Formula, Symmetry, Theory, Remark, Result
monoclinic Al5InP3As3, Pm, PET-OMAD-S (machine-learned potential), -, cell volume (Z = 1) 269.0 Å³
tetragonal MgSb2, I4122, r²SCAN+rVV10, -, unit-cell volume 368.9 Å³; number of formula units Z 4
cubic double perovskite ScPb2TaO6, -, r²SCAN, -, unit cell volume (40 atoms) 537.7 Å³; volume per atom 13.44 Å³
CrCo4Ga3, Pmmm, r²SCAN, doubtful, cell volume 93.90 Å³; number of atoms in the cell 8; volume per atom 11.74 Å³
monoclinic ordered HgS0.25Se0.75, Cm, PET-MAD-S 1.6 (machine-learned potential), -, unit cell volume 462.2 Å³; number of atoms in the cell 16; volume per atom 28.89 Å³
tetragonal Cs4PtSn9, P4/nmm, r²SCAN+rVV10, -, unit-cell volume 1218 Å³; number of formula units Z 2
orthorhombic FeCoB, Ima2, LDA, -, unit cell volume 99.41 Å³; number of atoms in the cell 12
tetragonal MgAu3, I4/mmm, MACE-MPA-0 (machine-learned potential), -, conventional cell volume 142.8 Å³; number of atoms in the cell 8